| compound | space group | method | result |
|---|---|---|---|
| LuCoC2 | Amm2 | HSE06+D3 | cell volume (Z = 2) 87.36 Å³ |
| Rb31BaLaTi7O32 | P1 | r2SCANh | cell volume (Z = 1) 1567 Å³ |
| wurtzite CdTe | P63mc | MACE-MPA-0 (machine-learned potential) | cell volume 147.4 Å³; number of atoms in the cell 4; volume per atom 36.86 Å³ |
| MgPd5 | P4/mmm | r2SCAN | cell volume (12 atoms) 180.6 Å³; volume per atom 15.05 Å³ |
| ScAgOSe | P4/nmm | HSE06 | cell volume (8 atoms) 133.2 Å³ |
| Al8P4As3Sb | P3m1 | r2SCAN | cell volume 358.7 Å³; number of formula units Z 1 |
| CdInBiTe | R3m | PBEsol | cell volume (hexagonal axes) 433.8 Å³; number of atoms in the cell 12 |
| La2Ag4AlCdIn2 | P4mm | r2SCAN | cell volume (10 atoms) 238.0 Å³ |